Calculated properties

HfNi2Al5 (I4/mmm, #139) was studied in r²SCAN, where its real part of the dielectric function at 633 nm equals 2.7 and its imaginary part of the dielectric constant at a wavelength of 633 nm equals 21. Within r²SCAN, Li2Y3CoC3 (P42/mmc, #131) is found to have an enthalpy of formation of -0.17 eV atom⁻¹. Within r²SCAN, Ba4Ga6O12S (I-43m, #217) is found to have a stiffness coefficient c11 of 102 GPa, a stiffness coefficient c12 of 65.7 GPa and a stiffness coefficient c44 of 33.1 GPa. Within r²SCAN, Sr3Cu2Sc2O5Se2 (I4/mmm, #139) is found to have a strongest IR peak position of 311 cm⁻¹, a highest infrared intensity among the vibrational modes of 3034 km/mol, a total integrated IR intensity of 11323 km/mol and a highest polar longitudinal optical phonon frequency of 812 cm⁻¹. Within r²SCAN+rVV10 with HSE06 band edges, yttrium on the thorium site in SrThBr6 (Pmma, #51) (remark: further charges may be stable) is found to have a (0/-) acceptor level above the valence band of 0.90 eV and a (0/-) acceptor level below the conduction band of 2.91 eV. Zr3Bi2Sb (Cmcm, #63) was studied in r²SCAN+rVV10, where its maximum ρλ over the transport axes equals 33.4 ×10⁻¹⁶ Ω m². Within r²SCAN, Nb2Rh9Pd (P4/mmm, #123) is found to have an energy width ΔE of the hyperbolic window of 0.00 eV and a mean interband ε″ (800–2500 nm) of 75. Within r²SCAN+U, Fe3GaO4F4 (P21/m) is found to have a largest atomic magnetic moment of 3.92 μ_B, a saturation magnetization of 0.45 T and an energy change from FM to the most stable non-FM ordering of -141 meV per magnetic atom.